Li4GeS4 (space group Pnma) / r²SCAN (remark: without LO-TO splitting) / maximum zone-center phonon frequency (no LO-TO splitting): 481 cm-1
LiC2O2 (space group C2/m, No. 12) / HISS (remark: without LO-TO splitting) / maximum zone-center phonon frequency (no LO-TO splitting): 1961 cm-1